Crystal & Symmetry & System & Functional & Result \\
\hline
rhombohedral Ga$_{6}$PtRhBa$_{2}$ & R-3m, #166 & - & r²SCAN & number of electrons in occupied 5p states per Ba atom 5.9; band center ε_5p − E$_{F}$ of occupied Ba states -13.91 eV; number of electrons in occupied 4d states per Rh atom 8.4; band center ε_4d − E$_{F}$ of occupied Rh states -2.94 eV; number of electrons in occupied 5d states per Pt atom 9.0; band center ε_5d − E$_{F}$ of occupied Pt states -3.69 eV \\
tetragonal Al$_{2}$GaAsSb$_{2}$ (100) surface & I-4m2, #119 & 10.6 Å thick film & GGA-PBEsol & surface EA 4.4 eV \\
tetragonal OsRb$_{2}$O$_{2}$Br$_{4}$ & I4/mmm, #139 & - & r2SCAN+rVV10 & energy above the ground-state hull 31 meV/atom; atomization energy per atom 3.69 eV/atom; density 4.67 g/cc; E$_{form}$ (SOC) -1.260 eV/atom \\
Ta2WMo & P4/mmm & - & GGA-PBEsol & formation enthalpy -0.1 eV/atom \\